First-principles data

formula; space group; method; result
C6H8N10O11; P-1, triclinic; r2SCAN+rVV10; "n(C 2p) per atom summed over filled states 2.3; DOS-weighted average of E − E_VBM over occupied C 2p states -5.57 eV; n(H 1s) per atom summed over filled states 0.4; DOS-weighted average of E − E_VBM over occupied H 1s states -7.45 eV; n(O 2p) per atom summed over filled states 4.3; DOS-weighted average of E − E_VBM over occupied O 2p states -3.61 eV"
zinc metagermanate ilmenite; -; DFT-r2SCAN; "n(Zn 3d) per atom summed over filled states 9.9; DOS-weighted average of E − E_VBM over occupied Zn 3d states -4.00 eV; n(Ge 4s) per atom summed over filled states 0.6; DOS-weighted average of E − E_VBM over occupied Ge 4s states -7.46 eV; n(Ge 4p) per atom summed over filled states 0.9; DOS-weighted average of E − E_VBM over occupied Ge 4p states -4.43 eV"
Cs2RbBAs2; C2/c, monoclinic; r2SCAN+rVV10; "n(Cs 5p) per atom summed over filled states 6.0; DOS-weighted average of E − E_VBM over occupied Cs 5p states -9.00 eV; n(Rb 4p) per atom summed over filled states 6.0; DOS-weighted average of E − E_VBM over occupied Rb 4p states -11.93 eV; n(B 2p) per atom summed over filled states 2.5; n(As 4s) per atom summed over filled states 1.6"
La4Pt2In; Pbam; DFT-r2SCAN; "n(La 5d) per atom summed over filled states 2.1; La 5d-band center vs. EF (occupied states) -1.93 eV; n(La 4f) per atom summed over filled states 0.2; La 4f-band center vs. EF (occupied states) -1.81 eV; n(Pt 5d) per atom summed over filled states 8.9; Pt 5d-band center vs. EF (occupied states) -3.39 eV"
Y2Rh3Ir2B4; Fmmm, orthorhombic; DFT-r2SCAN; "n(Y 4d) per atom summed over filled states 1.9; Y 4d-band center vs. EF (occupied states) -3.27 eV; n(Rh 4d) per atom summed over filled states 8.2; Rh 4d-band center vs. EF (occupied states) -3.48 eV; n(Ir 5d) per atom summed over filled states 7.8; Ir 5d-band center vs. EF (occupied states) -4.52 eV"
AgPdSbS3; P212121; DFT-r2SCAN; "n(Sb 5p) per atom summed over filled states 2.4; n(S 3p) per atom summed over filled states 4.6; DOS-weighted average of E − E_VBM over occupied S 3p states -3.33 eV"
CsAgCoCl4; P21/m, monoclinic; r2SCAN+U+rVV10; "n(Cl 3p) per atom summed over filled states 5.6; DOS-weighted average of E − E_VBM over occupied Cl 3p states -2.36 eV"
Sc2SiSe; Cmcm; DFT-r2SCAN; "n(Sc 3d) per atom summed over filled states 2.0; Sc 3d-band center vs. EF (occupied states) -2.48 eV; n(Si 3p) per atom summed over filled states 3.1; Si 3p-band center vs. EF (occupied states) -3.33 eV; n(Se 4p) per atom summed over filled states 4.7; Se 4p-band center vs. EF (occupied states) -4.68 eV"
TlV2Cl6; C2/m, monoclinic; r2SCAN+U+rVV10; "n(Tl 6s) per atom summed over filled states 2.0; Tl 6s-band center vs. EF (occupied states) -4.24 eV; n(Tl 6p) per atom summed over filled states 0.7; n(V 3d) per atom summed over filled states 3.5; V 3d-band center vs. EF (occupied states) -1.95 eV; n(Cl 3p) per atom summed over filled states 5.5"
K3LaTh2Te6; C2/m, monoclinic; r2SCAN+rVV10; "n(K 3p) per atom summed over filled states 6.0; K 3p-band center vs. EF (occupied states) -15.43 eV; n(La 5d) per atom summed over filled states 2.0; n(La 4f) per atom summed over filled states 0.2; La 4f-band center vs. EF (occupied states) -2.83 eV; n(Th 6d) per atom summed over filled states 2.6"
SbN2Se2; C2/m, monoclinic; r2SCAN+rVV10; "n(Se 4p) per atom summed over filled states 4.3; Se 4p-band center vs. EF (occupied states) -2.73 eV"
Ge2AsS2; C2/m, monoclinic; r2SCAN+rVV10; "n(Ge 4s) per atom summed over filled states 1.7; Ge 4s-band center vs. EF (occupied states) -7.61 eV; n(Ge 4p) per atom summed over filled states 2.1; n(As 4s) per atom summed over filled states 1.7; As 4s-band center vs. EF (occupied states) -11.25 eV; n(As 4p) per atom summed over filled states 3.2"
La2Pd4Ge3Sb; P-4m2, tetragonal; DFT-r2SCAN; "n(Ge 4s) per atom summed over filled states 1.4; Ge 4s-band center vs. EF (occupied states) -8.69 eV; n(Ge 4p) per atom summed over filled states 2.8; Ge 4p-band center vs. EF (occupied states) -3.07 eV; n(Sb 5s) per atom summed over filled states 1.5; Sb 5s-band center vs. EF (occupied states) -9.98 eV"
Zr2NbGa2; P4/mbm, tetragonal; DFT-r2SCAN; "n(Ga 4p) per atom summed over filled states 2.4; Ga 4p-band center vs. EF (occupied states) -2.10 eV"
C26H20N6O12; P-1; r2SCAN+rVV10; "n(C 2p) per atom summed over filled states 2.7; DOS-weighted average of E − E_VBM over occupied C 2p states -4.90 eV; n(H 1s) per atom summed over filled states 0.7; DOS-weighted average of E − E_VBM over occupied H 1s states -5.77 eV; n(O 2p) per atom summed over filled states 4.5; DOS-weighted average of E − E_VBM over occupied O 2p states -3.20 eV"
C4H8Br2CdN8; P21/c, monoclinic; r2SCAN+rVV10; "n(H 1s) per atom summed over filled states 0.5; DOS-weighted average of E − E_VBM over occupied H 1s states -7.73 eV; n(Br 4p) per atom summed over filled states 5.7; DOS-weighted average of E − E_VBM over occupied Br 4p states -1.15 eV"